ScZr2Au [No. 99]; r²SCAN; real part ε_1 of the complex permittivity for 633 nm light: -9.9; imaginary part of the dielectric constant at a wavelength of 633 nm: 21
Y6SnSb2Te3 [No. 12]; r2SCAN+rVV10; shear modulus of elasticity: 38.9 GPa; modulus of elasticity: 97.0 GPa; Poisson's ratio ν: 0.25; ρ: 6.00 g cm⁻³; incompressibility K: 63.9 GPa; universal anisotropy index A^U: 1.3
C9H6CrO3 [No. 11]; r2SCAN+rVV10; number of 3d electrons per chromium atom in filled states: 5.3; normalized first moment of the occupied Cr 3d projected density of states about the VBM: -1.30 eV; number of 1s electrons per hydrogen atom in filled states: 0.7; normalized first moment of the occupied H 1s projected density of states about the VBM: -6.65 eV; number of 2p electrons per carbon atom in filled states: 2.7; normalized first moment of the occupied C 2p projected density of states about the VBM: -5.52 eV
B2 CaCd [No. 221]; r2SCAN+rVV10; calculated E_gap: 0.0 eV
InGaZnO4 [No. 10], Hf_In, atomically ordered alloy; HSE; total magnetic moment in charge state +1: 0 Bohr magnetons
Cu4Zr7S16 [R3m], Al on Zr's site, site 3a at 0 0 0.81; r2SCAN with HSE06 band edges (remark: further charges may be stable); (1+/1-) CTL above the VBM: 0.07 eV; (1+/1-) CTL below the CBM: 1.02 eV
Sc2Mg2Ir4B [No. 139]; r²SCAN; mean imaginary dielectric constant ε₂ due to interband transitions at wavelengths of 800 to 2500 nm: 28
SrS(100)/MgO(100), fit 2; r2SCAN+rVV10; work of separation: 0.471 J/m^2; shortest distance across the interface: 2.68 Å; dipole potential step across the interface: 0.0146 eV